First-principles data

Sr2MgPt7P3 in I-4m2, no. 119
functional: r²SCAN
bulk modulus: 149 GPa

PrAu2Al2 in P4/nmm, no. 129
functional: r²SCAN
bulk modulus: 107 GPa

Rb2AgAsS4 in P-1, no. 2
functional: r²SCAN+rVV10
bulk modulus: 21 GPa

BaHgSn in P63/mmc
functional: GGA-PBEsol
bulk modulus: 36 GPa

ZrAu6Al in P4/mmm, no. 123
functional: HSE
bulk modulus: 143 GPa

MoGeSi in P4/nmm, no. 129
functional: r²SCAN
bulk modulus: 185 GPa

ScAu3 in Pmmn, no. 59
functional: r²SCAN
bulk modulus: 135 GPa

BaSmPt4 in F-43m, no. 216
functional: r²SCAN
bulk modulus: 141 GPa

WMn3B4 in Pm, no. 6
functional: r²SCAN
bulk modulus: 255 GPa

Nb2Pd in Fmmm
functional: r²SCAN
bulk modulus: 193 GPa

Pb5S2SeTe2 in C2/m
functional: PET-OMat-S (machine-learned potential)
bulk modulus: 44 GPa

Sr4Sb6O19 in I23, no. 197
functional: r²SCAN
bulk modulus: 94 GPa